First-principles data

- ordered Ba0.5Ca0.5NbB4 (Immm): BEEF-vdW unit cell volume (24 atoms) 271.3 Å³
- ordered Cu2Cd0.875Zn0.125O4 (I-4): r²SCAN+U unit cell volume 1179 Å³, number of atoms in the cell 112, volume per atom 10.53 Å³
- Y9Ni2As5Se4 (R-3m): r2SCAN unit cell volume (hexagonal axes, 60 atoms) 1346 Å³, volume per atom 22.43 Å³
- Ga3AlN4 (Pm): HSE06 cell volume V 88.96 Å³, number of atoms in the cell 8
- SrLaCuN2 (Cmcm): r2SCAN volume of the conventional unit cell 356.4 Å³, number of atoms in the cell 20
- YLi2B2C (I4/mmm): PET-OMat-S (machine-learned potential) unit cell volume (Z = 2) 154.2 Å³
- Cd2HgTe3 (Imm2): PET-OMat-S (machine-learned potential) cell volume 438.9 Å³, number of formula units Z 2, volume per atom 36.58 Å³
- Rb3LuGe3O9 (P212121): r2SCAN cell volume 1166 Å³, number of formula units Z 4
- gamma-trilithium phosphate: MACE-MPA-0 (machine-learned potential) unit cell volume 330.5 Å³, number of atoms in the cell 32, volume per atom 10.33 Å³
- ZrCuGaAl (Pmmm): r2SCAN volume of the conventional unit cell (Z = 1) 64.28 Å³
- Pb5SnS4Se2 (P-3m1): SevenNet-l3i5 (machine-learned potential) unit cell volume (12 atoms) 332.5 Å³
- LaNiGe (I41md): PET-OMat-S (machine-learned potential) volume of the unit cell (Z = 4) 255.0 Å³